DFT results

## orthorhombic Sr2Cu3O5 [Immm, no. 71]
r2SCAN meta-GGA results
volume of the conventional unit cell (20 atoms): 248.5 Å³
volume per atom: 12.43 Å³